Computed values

compound & space group & system & theory & result \\
\hline
ordered Hf₀.₈Ti₀.₂C & I4/m, no. 87 & - & r2SCAN & net magnetic moment 0.00 μB/atom \\
CuMoSe4 & P1 & P1 order with 50% unlike pairs & SevenNet-l3i5 (machine-learned potential) & formation energy -0.19 eV/atom \\